Within DFT-r2SCAN, tetragonal La2CuZn3Ga4 in P-4m2 is found to have a field gradient Vzz (La) of 5.27 ×10²¹ V/m², a field gradient's asymmetry (La) of 0.36, a quadrupole coupling size (La) of 26.3 MHz, a highest NQR line (La) of 5.55 MHz, a field gradient Vzz (Cu) of -1.57 ×10²¹ V/m² and a field gradient's asymmetry (Cu) of 0.00.
orthorhombic TiIrZn in Cmcm was studied in DFT-r2SCAN, where its field gradient Vzz (Ti) equals 2.99 ×10²¹ V/m², its field gradient's asymmetry (Ti) equals 0.55, its quadrupole coupling size (Ti) equals 17.8 MHz, its highest NQR line (Ti) equals 3.70 MHz, its field gradient Vzz (Zn) equals 10.3 ×10²¹ V/m² and its field gradient's asymmetry (Zn) equals 0.15.
Within DFT-r2SCAN, orthorhombic NbV6Mo5 in Cmmm is found to have a field gradient Vzz (Nb) of -0.94 ×10²¹ V/m², a field gradient's asymmetry (Nb) of 0.24, a quadrupole coupling size (Nb) of 7.31 MHz and a highest NQR line (Nb) of 1.21 MHz.
tetragonal Na2Li2TiSe4 in I-42m was studied in r²SCAN+rVV10, where its field gradient Vzz (Se) equals -0.67 ×10²¹ V/m² and its field gradient's asymmetry (Se) equals 0.99.
Within DFT-r2SCAN, monoclinic Ti4NbZn in C2/m is found to have a field gradient Vzz (Nb) of 2.96 ×10²¹ V/m², a field gradient's asymmetry (Nb) of 0.12, a quadrupole coupling size (Nb) of 22.9 MHz, a highest NQR line (Nb) of 3.81 MHz, a field gradient Vzz (Zn) of 1.31 ×10²¹ V/m² and a field gradient's asymmetry (Zn) of 0.96.
orthorhombic ZrMn4B2 in Cmmm was studied in DFT-r2SCAN, where its field gradient Vzz (Zr) equals -3.82 ×10²¹ V/m², its field gradient's asymmetry (Zr) equals 0.04, its quadrupole coupling size (Zr) equals 16.3 MHz, its highest NQR line (Zr) equals 4.87 MHz, its field gradient Vzz (B) equals -0.26 ×10²¹ V/m² and its field gradient's asymmetry (B) equals 0.27.
Within DFT-r2SCAN, orthorhombic HfPd5Au6 in Immm is found to have a field gradient Vzz (Hf) of 6.17 ×10²¹ V/m², a quadrupole coupling size (Hf) of 503 MHz and a highest NQR line (Hf) of 106 MHz.
Y2BiSe in R-3m was studied in r²SCAN+rVV10, where its field gradient Vzz (Se) equals -3.76 ×10²¹ V/m² and its field gradient's asymmetry (Se) equals 0.00.